ordered SrGa1.5Al0.5 (No. 69) by r²SCAN → energy width ΔE of the hyperbolic window 0.00 eV, average imaginary part of the interband relative permittivity (800–2500 nm) 16